Computed values

We ran DFT-PBEsol on MgZnO2 in R3m and found that its volume of the conventional unit cell (hexagonal axes) is 284.3 Å³ and its number of formula units Z is 6.
When GaCl3 in C2/m, monoclinic is calculated with revPBE+D3, the unit cell volume is 469.4 Å³ and the number of atoms in the cell is 16.
We ran HSEsol on C15 LuNi2 and found that its unit cell volume (24 atoms) is 336.8 Å³.
When CsK2Br3 in P-3m1, trigonal is calculated with r2SCAN+rVV10, the unit cell volume (6 atoms) is 231.7 Å³.
We ran rVV10 on C16H8N2 in P-1, triclinic (remark: doubtful: the cell isn't fully relaxed) and found that its unit cell volume is 263.3 Å³ and its number of formula units Z is 1.
When TiMoC in I41md is calculated with PET-OMat-S (machine-learned potential), the volume of the conventional unit cell is 155.2 Å³ and the number of atoms in the cell is 12.
We ran r2SCAN+D4 on TaSbO4 in C2/c, monoclinic and found that its unit cell volume is 324.2 Å³ and its number of formula units Z is 4.
We ran DFT-r2SCAN on In2Ag12AlGa in I4/mmm, tetragonal and found that its unit cell volume is 563.8 Å³ and its number of formula units Z is 2.
We ran BEEF-vdW on Ta3NbAs4S4 in Pm, monoclinic and found that its unit cell volume is 219.6 Å³ and its number of formula units Z is 1.
We ran vdW-DF2 on Na2ZnSnSeTe3 in Cm, monoclinic and found that its volume of the unit cell (Z = 2) is 593.6 Å³.
We ran r2SCAN+U on geigerite Mn5(HAsO4)2(AsO4)2·10H2O and found that its unit cell volume is 556.9 Å³ and its number of atoms in the cell is 57.
We ran DFT-r2SCAN on LaY2Mg2 in I4/mmm, tetragonal and found that its unit cell volume (Z = 2) is 305.7 Å³ and its volume per atom is 30.57 Å³.